First-principles data

Ti4GeN3 in P63/mmc was studied in r²SCAN, where its work of adhesion to Al(111) by r2SCAN equals 0.79 J/m².